Calculated properties

1. TiCrBiO6 (space group P4_2nm, No. 102): r²SCAN+U molar heat capacity at constant volume at 50 K 18.9 J/(mol K), molar heat capacity at constant volume at 100 K 59.4 J/(mol K), molar heat capacity at constant volume at 200 K 130.5 J/(mol K), molar heat capacity at constant volume at 298 K 169.2 J/(mol K), molar heat capacity at constant volume at 600 K 207.9 J/(mol K), molar heat capacity at constant volume at 1000 K 217.8 J/(mol K)
2. Nd2S3 (space group Pnma, No. 62): r²SCAN, harmonic, at constant volume CV(298 K) from r2SCAN harmonic phonons 116.0 J/(mol K); vs lab value: Nd2S3 (phase not stated): heat capacity = 29.281 cal/(mol K) (298 K)
3. amorphous nickel-tantalum-boron (50 at.% Ni, 10 at.% Ta and 40 at.% B): r2SCAN (remark: a learned potential made the glass) vibrational contribution to the entropy at 300 K 2.68 k_B per atom, E_ZPE 60.1 meV/atom
4. Ba2LaCu3O6 (space group P4/mmm): r2SCAN E_hull 0.0 meV/atom, cohesive energy Ec 5.16 eV atom⁻¹, DOS at EF 0.14 per eV per atom, Sommerfeld constant without mass enhancement 4.0 mJ/(mol K²), density 6.37 g/cc
5. PtPdNi2Mn (space group P2_1/m, No. 11): r2SCAN E_hull 98 meV/atom, cohesive energy Ec 4.69 eV atom⁻¹, DOS at EF 0.73 per eV per atom, Sommerfeld constant without mass enhancement 8.60 mJ/(mol K²), density 11.92 g/cc, formation energy per atom including spin-orbit coupling -0.221 eV atom⁻¹
6. NiMgSc (space group Cmcm, No. 63): r2SCAN E_hull 5 meV/atom, cohesive energy Ec 3.78 eV atom⁻¹, DOS at EF 0.63 per eV per atom, Sommerfeld constant without mass enhancement 4.44 mJ/(mol K²), density 3.81 g/cc
7. Au8Sr3 (space group Immm, No. 71): r²SCAN, harmonic, at constant volume CV(298 K) from r2SCAN harmonic phonons 271 J/(mol K)
8. Al3AuSc2 (space group R-3m, No. 166): r2SCAN E_hull 19 meV/atom, cohesive energy Ec 4.37 eV atom⁻¹, DOS at EF 0.61 per eV per atom, Sommerfeld constant without mass enhancement 8.64 mJ/(mol K²), density 5.70 g/cc, formation energy per atom including spin-orbit coupling -0.675 eV atom⁻¹
9. GaAg6MgBa2 (space group R-3m, No. 166): r2SCAN E_hull 88 meV/atom, cohesive energy Ec 2.77 eV atom⁻¹, DOS at EF 0.48 per eV per atom, Sommerfeld constant without mass enhancement 11.4 mJ/(mol K²), density 6.51 g/cc
10. IrInO4 (space group P2_1/c, No. 14): r2SCAN molar heat capacity at constant volume at 50 K 16.8 J/(mol K), molar heat capacity at constant volume at 100 K 45.0 J/(mol K), molar heat capacity at constant volume at 200 K 86.4 J/(mol K), molar heat capacity at constant volume at 298 K 111.0 J/(mol K), molar heat capacity at constant volume at 600 K 137.4 J/(mol K), molar heat capacity at constant volume at 1000 K 145.2 J/(mol K)
11. a-Si-Al-O-N (cation ratio Si:Al = 88:12, N/(N+O) = 0.37): r²SCAN+rVV10 (remark: a learned potential made the glass) vibrational contribution to the entropy at 300 K 1.44 k_B per atom, E_ZPE 106 meV/atom
12. BaCo2C2 (space group I4/mmm): PBEsol+DMFT electronic specific-heat coefficient γ 4.870 mJ/(mol K²)
13. AlNiFeTa (space group I-4m2, No. 119): PBEsol+DMFT electronic specific-heat coefficient γ 12.588 mJ/(mol K²)
14. CuNi3Co4 (space group P2/m, No. 10): PBEsol+DMFT electronic specific-heat coefficient γ 142.24 mJ/(mol K²)
15. Fe3Be4Zn5Si6O24 (space group P1, No. 1): r²SCAN+U, quasi-harmonic to first order, at constant pressure, with the electrons' part, if any heat capacity at constant pressure at 300 K (r2SCAN+U) 697 J/(mol K)
16. Sb10Se3 (space group R-3m): r²SCAN+rVV10 molar heat capacity at constant volume at 50 K 172 J/(mol K), molar heat capacity at constant volume at 100 K 266 J/(mol K), molar heat capacity at constant volume at 200 K 308 J/(mol K), molar heat capacity at constant volume at 298 K 317 J/(mol K), molar heat capacity at constant volume at 600 K 322 J/(mol K), molar heat capacity at constant volume at 1000 K 324 J/(mol K)